## Ba2OHI (#12)
PBEsol results
remark: doubtful: it relaxed to a cell whose proportions differ from the given one's by over 8%
unit cell volume (Z = 4): 556.3 Å³

## HfNi2Si2 (#139)
HISS results
unit cell volume (Z = 2): 131.9 Å³

## NiCu2 (#225)
PBEsol results
unit cell volume (Z = 4): 156.5 Å³
volume per atom: 13.04 Å³

## YThAsTe2 (#160)
r²SCAN+rVV10 results
unit cell volume (hexagonal axes): 496.4 Å³
number of formula units Z: 3

## HgPbSe2 (#123)
PET-MAD-S 1.6 (machine-learned potential) results
unit cell volume: 107.2 Å³
number of atoms in the cell: 4

## TaWMo (I4mm)
PET-OMat-S (machine-learned potential) results
unit cell volume (Z = 2): 99.80 Å³

## Ru2CoPtSi8 (#166)
PBEsol results
unit cell volume (hexagonal axes): 526.8 Å³
number of atoms in the cell: 36

## SnSrHf2O6 (#38)
LDA results
unit cell volume: 271.6 Å³
number of formula units Z: 2

## SrSnHgO2Cl2 (#8)
r²SCAN results
unit cell volume (Z = 2): 301.8 Å³

## Mo3S2Se4 (#8)
r²SCAN+D3(BJ) results
unit cell volume (Z = 2): 351.8 Å³

## Mg2SiTe4 (#121)
revTPSS results
unit cell volume: 481.3 Å³
number of formula units Z: 2

## Ga7Re(BF4)8 (P1)
r²SCAN results
unit cell volume: 688.3 Å³
number of atoms in the cell: 48
volume per atom: 14.34 Å³